Computed values

Formula & Symmetry & Functional & Hull distance [meV per atom] & Energy of cohesion [eV atom⁻¹] & Electronic density of states at the Fermi level N(EF) [per eV per atom] & Bare Sommerfeld coefficient [mJ/(mol K²)] & Volumetric mass density [g/cc] \\
\hline
Ca2Pd6Ge & R-3m & r²SCAN & 0.0 & 4.33 & 0.22 & 4.68 & 8.13 \\